Computed values

| crystal | symmetry | functional | result |
|---|---|---|---|
| MgCo4O8 | C2 | r2SCAN+U shifted to the HSE06 gap | refractive index n for 589 nm light polarised at 6° to the c axis 2.62; n (λ = 589 nm, E nearly ⊥ bc) 2.80; b-axis refractive index at 589 nm 2.84 |
| Ag1 As2 In1 O7 | C2/c | r2SCAN shifted to the HSE06 gap | refractive index at 589 nm nearly normal to the ab plane 1.82; real part of the refractive index at 589 nm with the electric field 8° off the a axis 1.85; b-axis refractive index at 589 nm 1.86 |
| F1 La1 Te1 | P6$_3$/mmc | r2SCAN shifted to the HSE06 gap | ordinary index n$_o$ at 589 nm (E ⊥ c) 2.81; refractive index n$_c$ at 589 nm 3.09 |
| Ba1 Bi1 Cl6 Li1 | P312 | r2SCAN shifted to the HSE06 gap with spin–orbit coupling | ordinary index n$_o$ at 589 nm (E ⊥ c) 1.96; refractive index n$_c$ at 589 nm 1.93 |
| Ba1 Cr2 Mg1 O8 | P$\bar{3}$m1 | r2SCAN shifted to the HSE06 gap | ordinary index n$_o$ at 589 nm (E ⊥ c) 2.05; refractive index n$_c$ at 589 nm 2.01 |
| ZnF$_2$·2H$_2$O | C2/m | r2SCAN+rVV10 shifted to the HSE06 gap | refractive index n for 589 nm light polarised at 35° to the c axis 1.46; b-axis refractive index at 589 nm 1.51; real part of the refractive index at 589 nm with the electric field 46° off the a axis 1.52 |
| F5 Sb1 Tl2 | Cmcm | r2SCAN+rVV10 shifted to the HSE06 gap | refractive index n$_a$ at 589 nm 1.96; b-axis refractive index at 589 nm 1.87; refractive index n$_c$ at 589 nm 1.94 |
| NaLiNpSe3 | P21/m | r2SCAN+rVV10 shifted to the HSE06 gap | real part of the refractive index at 589 nm with the electric field 19° off the a axis 2.74; b-axis refractive index at 589 nm 3.11; refractive index n for 589 nm light polarised at 20° to the c axis 3.26 |
| Br6 Cs2 Li2 Pb1 | C2/m | r2SCAN+rVV10 shifted to the HSE06 gap | real part of the refractive index at 589 nm with the electric field 11° off the a axis 1.82; b-axis refractive index at 589 nm 1.83; refractive index n for 589 nm light polarised at 37° to the c axis 1.87 |